Within r2SCAN meta-GGA, Ba3C12O2 [P-3m1] is found to have a cell volume V (Z = 1) of 240.4 Å³ and a volume per atom of 14.14 Å³.
Within MACE-MPA-0 (machine-learned potential), KCl2 [I4/mmm] is found to have a volume of the unit cell of 430.5 Å³ and a number of formula units Z of 4.
InNb6Te8 [R-3] was studied in r2SCAN meta-GGA, where its unit cell volume (hexagonal axes) equals 1225 Å³ and its number of atoms in the cell equals 45.
Within r2SCAN+rVV10, AgLaZnIn2 [I4mm] is found to have a unit cell volume of 232.1 Å³ and a number of atoms in the cell of 10.
RbNi2B2 [Cmcm] was studied in r2SCAN meta-GGA, where its cell volume (20 atoms) equals 347.4 Å³ and its volume per atom equals 17.37 Å³.
Within DFT (PBEsol), BTaC2 [P63mc] is found to have a volume of the unit cell of 82.28 Å³ and a number of atoms in the cell of 8.
IrAsS3 [Pnma] was studied in r2SCAN+rVV10, where its volume of the unit cell (40 atoms) equals 854.8 Å³.
K3RbMg4Bi4 [I4mm] was studied in PBEsol0, where its conventional cell volume equals 797.7 Å³, its number of formula units Z equals 2 and its volume per atom equals 33.24 Å³.
WMo2S5Te [Cm] was studied in rVV10, where its unit cell volume equals 361.1 Å³, its number of atoms in the cell equals 18 and its volume per atom equals 20.06 Å³.
Within vdW-DF2, Sr2PdGa3 [P-6m2] is found to have a volume of the conventional unit cell (Z = 1) of 166.0 Å³.
NiAl4 [I4/m] was studied in r2SCAN meta-GGA, where its unit-cell volume (Z = 2) equals 142.5 Å³.
Within DFT (PBEsol), Cd3ZnO4 [I4/mmm] is found to have a volume of the conventional unit cell of 194.8 Å³ and a number of formula units Z of 2.
Within rev-vdW-DF2, MgYNi2Ga2 [P-3m1] is found to have a volume of the unit cell of 99.29 Å³ and a number of formula units Z of 1.
CuIn2 [P4/mmm] was studied in r2SCAN meta-GGA, where its cell volume V equals 63.29 Å³ and its number of formula units Z equals 1.
Within r2SCAN meta-GGA, Hf4Ga3 [P6/mmm] is found to have a cell volume (Z = 1) of 129.2 Å³.
Within HSE06 hybrid DFT, Hg3ZnSe4 [I-42m] is found to have a volume of the conventional unit cell of 443.8 Å³ and a number of formula units Z of 2.